Calculations on NiIn$_2$S$_4$ (nickel indium sulfide) [P$\bar{3}$m1] with r²SCAN+rVV10 yield a largest atomic moment of 1.45 μB, a magnetisation of 0.00 T and a lead of parallel spins over the best other order of -5 meV per magnetic atom.
With vdW-DF3-opt2, we obtain for NbSb$_2$ (niobium diantimonide) [C2/m] an energy of formation of -0.3 eV/atom.